Task: estimate the DFT (r2SCAN) result for Gd$_3$CoNi intermetallic (space group C2/m).
Answer: single-crystal elastic constant C46 -0.2 GPa

Q: What does DFT (r2SCAN) give for silver aluminum sulfide (AgAlS$_2$) (space group Pna2$_1$)?
A: The hull distance is 0.0 meV atom⁻¹, the cohesion energy is 4.00 eV/atom and the density is 3.88 g/cm^3.
As measured, AgAlS2 (chalcopyrite, I-42d) has a density of 3.94 g/cm³.

Task: estimate the r2SCAN+U result for F5 Li2 Mo1 O1 (space group Cm).
Answer: opposite-spin valence band edge below the VBM 2.27 eV and energy of the other spin channel's band edge above the conduction band minimum 0.62 eV

Q: What does r2SCAN+rVV10 give for As1 Ba2 Sb2 Sn2 (space group C2/m)?
A: The average net Bader charge per Ba atom is 1.31 e, the average net Bader charge per Sn atom is 0.28 e, the average net Bader charge per Sb atom is -0.97 e and the average net Bader charge per As atom is -1.27 e.